Calculated properties

compound; symmetry; case; theory; remark; result
Al4C2SeS; I-4; -; r²SCAN; -; bulk modulus 115 GPa
calcite-type AlBO₃; -; hole transport; HSE06 with spin–orbit coupling; -; "Seebeck coefficient α for a doping density of 1e+18/cm³ at 600 K 756 uV/K; Seebeck coefficient α for a doping density of 1e+19/cm³ at 600 K 558 uV/K; Seebeck coefficient α for a doping density of 1e+20/cm³ at 600 K 361 uV/K; Seebeck coefficient α for a doping density of 1e+21/cm³ at 600 K 182 uV/K"
tetragonal PtIrCa₂N; P4/mmm; -; r²SCAN; -; "width of the hyperbolic frequency range 0.00 eV; mean imaginary part of the interband dielectric function from 800 to 2500 nm 37"
triclinic Nb₂CuS₅O; P1; +4.5% uniaxial strain along [010]; r²SCAN; -; calculated VBM–CBM gap 0.0 eV
tetragonal SnNi₁₂Ge₃; P4/mmm; -; r²SCAN; -; "shear modulus 95.0 GPa; modulus of elasticity 247 GPa; Poisson's ratio (μ) 0.30; density ρ 9.47 g cm⁻³; B 207 GPa; A_U 0.30"
tetragonal GaIrFe₄; P4/mmm; -; r2SCAN with spin–orbit coupling; -; total spin magnetisation (μ₀M_spin) 1.80 T
amorphous Sb₃₀Ge₇Se₅₆S₇; -; -; r2SCAN with HSE06's shift; a learned potential made the glass; n(1550 nm) 3.075
w-BN; P6₃mc; Cuᵢ, in the growth that favours it most; r2SCAN with HSE06 band edges; -; formation energy with the Fermi level at midgap 13.74 eV